First-principles data

Within r²SCAN+rVV10, AlLaYON glass (37.3 at.% Al, 3.5 at.% La, 2.6 at.% Y, 39.6 at.% O and 17 at.% N) (remark: a learned potential made the glass) is found to have a harmonic heat capacity (100 K) of 0.198 J/(g K), a harmonic heat capacity (150 K) of 0.337 J/(g K), a harmonic heat capacity (200 K) of 0.458 J/(g K), a harmonic heat capacity (250 K) of 0.558 J/(g K), a harmonic heat capacity (300 K) of 0.636 J/(g K) and a harmonic heat capacity (400 K) of 0.744 J/(g K).

F on O's site in Ba2LaTaO6 (P21/c) (site 4e at 0.2 0.0 0.27) was studied in r²SCAN with HSE06 band edges (remark: further charges may be stable), where its zero phonon line (hole capture at charge 0) equals 4.82 eV, its relaxation energy (hole capture at charge 0) equals 0.69 eV, its mean phonon energy (hole capture at charge 0) equals 78 meV, its lower bound on the Huang Rhys factor (hole capture at charge 0) equals 8.9, its classical barrier to nonradiative capture (hole capture at charge 0) equals 6.14 eV and its emission peak if radiative (hole capture at charge 0) equals 4.13 eV.

orthorhombic Cu₂CdSnS₂Te₂ (No. 42) (at 0.5 GPa) was studied in PET-OMat-S (machine-learned potential), where its volume equals 25.9 Å³ per atom.

Within r²SCAN+U shifted to the HSE06 gap, orthorhombic RbYbCoO₃ (No. 63) is found to have an onset of direct absorption at 1 per μm of 3.64 eV, a theoretical onset above band gap of 0.07 eV, an onset of direct absorption at 10 per μm of 3.90 eV, a direct absorption at 589 nm of 0.00 per μm and an efficiency of an ideal solar cell 0.5 μm thick by direct absorption of 0.7 %.